DFT results

We ran r2SCAN, with independent particles on LiLa2RuO6 (P21/c) (gap: own, wavelength: 365, period: 100, width: 30, height: 150) and found that its film's refractive index n at 365 nm is 2.27 and its film's extinction coefficient k at 365 nm is 0.79.